First-principles data

B3LYP gives monoclinic Pb3Bi(PO4)3 (Cc, monoclinic) a unit cell volume (Z = 4) of 1195 Å³.

DFT (r2SCAN) gives monoclinic Cd2Si2P3As (C2, monoclinic) a unit cell volume of 349.8 Å³ and a number of formula units Z of 2.

DFT (r2SCAN) predicts that linzhiite (FeSi2) has a unit cell volume (Z = 1) of 36.75 Å³.

r2SCAN+rVV10 predicts that Cs4CrOsP4 (C2/m) has a unit cell volume (40 atoms) of 1273 Å³.

Stillinger-Weber (force field) predicts that Zn3S2Se (Imm2) has a unit cell volume (Z = 2) of 252.2 Å³.

hybrid DFT (HSE06) gives monoclinic Y3Sc2GaSe6 (Cm, monoclinic) a unit cell volume of 550.3 Å³, a number of atoms in the cell of 24 and a volume per atom of 22.93 Å³.

DFT (PBEsol) gives monoclinic KInS2 (C2, monoclinic) a unit cell volume (16 atoms) of 543.7 Å³.

DFT (r2SCAN) predicts that tetragonal ordered Cs0.5Rb0.5Cl (P4/mmm, tetragonal) has a unit cell volume (4 atoms) of 158.4 Å³.

r2SCAN+rVV10 gives triclinic C12H28O4P2PtS4 (P-1, triclinic) a unit cell volume (Z = 1) of 525.3 Å³.

DFT (r2SCAN) gives orthorhombic Ca2RhO5 (Pna2_1, orthorhombic) a unit cell volume (Z = 4) of 393.0 Å³ and a volume per atom of 12.28 Å³.

DFT (LDA) predicts that tetragonal LaLiGa3 (I-4m2, tetragonal) has a unit cell volume of 187.6 Å³, a number of atoms in the cell of 10 and a volume per atom of 18.76 Å³.

r2SCAN+rVV10 gives TiAsCl (P3m1) a unit cell volume of 64.49 Å³ and a number of formula units Z of 1.